Calculated properties

At the PBE+D3(BJ) level, Ga2NP (P-6m2) shows a cell volume (Z = 1) of 69.09 Å³. At the rSCAN level, Sn$_5$STe$_4$ (C2/m, No. 12) shows a cell volume of 612.6 Å³ and a number of formula units Z of 2. At the DFT-PBEsol level, PtNi3Al4 (Im-3m) shows a cell volume (Z = 2) of 199.8 Å³ and a volume per atom of 12.49 Å³. According to DFT-r2SCAN, Ti2Ru7 (Fmmm) has a unit cell volume of 523.8 Å³, a number of atoms in the cell of 36 and a volume per atom of 14.55 Å³. According to DFT-r2SCAN, intermetallic Y$_2$Ga$_3$ (Cmcm, No. 63) has a volume of the conventional unit cell of 442.2 Å³ and a number of formula units Z of 4. According to DFT-r2SCAN, LaPtThN$_3$ (lanthanum platinum thorium nitride) (P$\bar{1}$, No. 2) has a unit cell volume (Z = 2) of 186.1 Å³ and a volume per atom of 15.51 Å³. At the r2SCAN+rVV10 level, In$_2$ZrBr$_6$ (indium zirconium bromide) (R$\bar{3}$, No. 148) shows a unit-cell volume (hexagonal axes) of 859.4 Å³, a number of atoms in the cell of 27 and a volume per atom of 31.83 Å³. At the r2SCAN+rVV10 level, CsRbRu$_2$S$_4$ (cesium rubidium ruthenium sulfide) (Cm, No. 8) shows a unit cell volume of 422.1 Å³ and a number of formula units Z of 2. According to r2SCAN+rVV10, Ni3Te2 (P21/m) has a unit-cell volume (10 atoms) of 169.8 Å³ and a volume per atom of 16.98 Å³. At the DFT-PBEsol level, ordered Hf$_{0.5}$Ti$_{0.5}$O$_2$ (C2/m, No. 12) shows a volume of the conventional unit cell (24 atoms) of 303.1 Å³ and a volume per atom of 12.63 Å³. According to DFT-r2SCAN, HgAgSiF$_7$ (I2$_1$2$_1$2$_1$, No. 24) has a conventional cell volume (40 atoms) of 533.2 Å³. According to revPBE, tetragonal HfO$_2$ has a unit-cell volume (Z = 2) of 69.21 Å³. According to rev-vdW-DF2, TiNbSi$_2$ (titanium niobium silicide) (Immm, No. 71) has a volume of the conventional unit cell of 122.7 Å³ and a number of atoms in the cell of 8. According to AM05, YAu$_2$As$_2$ (yttrium gold arsenide) (P$\bar{3}$m1, No. 164) has a cell volume of 104.4 Å³, a number of formula units Z of 1 and a volume per atom of 20.88 Å³. At the DFT-r2SCAN level, LaNi$_3$H$_6$ (lanthanum nickel hydride) (R$\bar{3}$m, No. 166) shows a unit cell volume (hexagonal axes, Z = 3) of 247.8 Å³ and a volume per atom of 8.260 Å³. According to DFT-r2SCAN, Sn$_8$Ge$_{15}$RuO$_{48}$ (P1, No. 1) has a unit cell volume of 964.1 Å³ and a number of formula units Z of 1. According to PBE+D3, Sc$_3$CrO$_6$ (scandium chromium oxide) (R$\bar{3}$, No. 148) has a unit cell volume (hexagonal axes, Z = 6) of 679.2 Å³. According to r2SCAN+rVV10, PtMnSeS$_3$ (Pm, No. 6) (remark: not the ground state) has a unit cell volume (6 atoms) of 117.2 Å³. According to DFT-PBEsol, VAg$_2$BaSe$_3$S (P1, No. 1) has a conventional cell volume of 195.5 Å³ and a number of atoms in the cell of 8. According to DFT (LDA), ZrFe$_2$Ge (zirconium iron germanide) (Fm$\bar{3}$m, No. 225) has a conventional cell volume of 203.3 Å³ and a number of formula units Z of 4. According to DFT-r2SCAN, Mn5As4 (Cmc21) has a unit-cell volume (36 atoms) of 622.1 Å³. At the DFT-r2SCAN level, intermetallic Ag$_2$Cu (P6$_3$/mmc, No. 194) shows a unit cell volume of 92.97 Å³ and a number of formula units Z of 2. At the PET-OMAD-S (machine-learned potential) level, Cu2C2N2SeS (Cm) shows a volume of the unit cell of 569.2 Å³, a number of atoms in the cell of 32 and a volume per atom of 17.79 Å³. At the Stillinger-Weber (force field) level, ordered Cd$_{0.5}$Hg$_{0.5}$S$_{0.75}$Te$_{0.25}$ (P3m1, No. 156) shows a volume of the conventional unit cell (8 atoms) of 215.6 Å³.